1. baddeleyite (zirconia), La on the Zr site next to N on the O site (La_Zr–N_O): DFT-HSE06 (remark: the host may rearrange around La_Zr–N_O(+5); La_Zr–N_O(+5) may not be converged) net spin moment (charge +5) 1 μB